Simulation summary

| Formula | Method | Remark | Reciprocal of the frozen-ion interface capacitance per unit area [m²/F] | Interface contribution to EOT (frozen ions) [Å] |
|---|---|---|---|---|
| P42/nmc ZrO2(001) on monolayer MoTe2 | r2SCAN+rVV10 | an idealized interface; this method failed its lab check | 11.3 | 3.9 |